First-principles data

HfSe$_2$S (space group P2$_1$/m, monoclinic), scheme: MBD-FI, parts: layers by HSE06 without dispersion (on r2SCAN+rVV10's structures) -> HSE06 exfoliation energy without dispersion correction -1.5 meV/Å²